Calculated properties

crystal	space group	system	theory	remark	average electron effective mass [m_0]
Rb3KNa4S4	I4mm	-	PBEsol	-	0.28
Re$_2$TlRbO$_8$	P-3m1	-	r²SCAN+rVV10	-	2.30
RbLi2B3H12	P6222	-	r2SCAN	-	0.55
ZnAuAgSiS$_4$	I-4	-1% biaxial strain in the (001) plane	HSE06	-	0.21
Li$_2$Mn(SO$_4$)$_2$·2H$_2$O	P2$_1$/c	-	r²SCAN+U+rVV10	-	0.63
corundum-type Ir$_2$O$_3$	-	-	r²SCAN+D3(BJ)-ATM	-	2.83
Ag$_3$PSe$_4$	Pmn2$_1$	-	r2SCAN	-	0.20
RbBiF6	P42/mcm	-	r2SCAN	-	1.60
Pb$_2$BeMgP$_4$	I-4	-	MS0	doubtful	0.23
MgSrF$_4$	P2$_1$/c	-	r2SCAN	-	0.53
La$_2$OSeF$_2$	R-3m	at 4 GPa	PBEsol	-	1.36
laurionite-type PbOHI	-	-	r2SCAN	-	0.66